First-principles data

Li8SeO3 in Pm-3m; PBE; static dielectric constant κ: 15
Li1 Se2 Sm1 in I41/amd; r²SCAN; average volume per atom: 25 Å3/atom
triclinic RuP4; Slack's formula on r2SCAN+rVV10's elastic constants; κL (Slack, 300 K): 31.3 W/(m·K)
anti-ReO3-type Na3N; r²SCAN; total magnetic moment per atom: 0.0 μ_B/atom
zinc-blende SiC; LDA; CBM effective mass: 0.29 m₀ [lab value: electron mass 0.31 m_e (zincblende)]
ordered SnS1.5Se0.5 in Pm, 2D slab, 2-layer stack; PET-OMat-S+D3(BJ) (machine-learned potential); cleavage energy: 0.3 J m-2
Hg2 K1 Tl2 in I4/mmm; r²SCAN; average volume per atom: 32 Å3/atom
Ce1 Os2 Si2 in I4/mmm; r²SCAN; maximum magnetic moment on an individual atom: 0.80 Bohr magnetons; magnetization: 0.13 T; absolute value of the spin polarization at EF: 41 %; magnetic energy difference ΔE = E_other − EFM (lowest-energy other order): 18 meV per magnetic atom
ordered HgSe0.25Te0.75 in Cm; PBEsol (remark: doubtful: it includes the strain energy of another functional's geometry); formation enthalpy: -0.2 eV atom⁻¹
anatase (TiO2), at 3 GPa; PBEsol; dilatation ΔV/V: -1.632 %
Mo3 Nb1 in P2/m; PBEsol; lowest zone-center optical phonon frequency (negative if imaginary): 178.0 1/cm; dimensionless electron–phonon coupling λel-ph: 0.273; electron mean free path at 300 K: 18.05 nm
F3 O1 Pa1 in R-3c; HSE06; Eg (HSE06): 5.03 eV
Au3 Na1 Te2 in R-3m; r2SCAN, of the electrons alone, at long wavelengths; birefringence Δn: 0.342
Ti2V2CN in C2/m, (100) surface, 3.4 Å film; PBEsol; surface energy σ: 2.7 J m-2
Al1 B6 Nb1 Ti1 in P-6m2; r²SCAN; theoretical density: 4.95 g/cm^3; cohesion energy: 6.39 eV atom⁻¹; Fermi-level density of states: 0.17 per eV per atom
Al2 B1 La1 Ru2 in P4/mmm; r2SCAN+rVV10; formation enthalpy: -0.7 eV atom⁻¹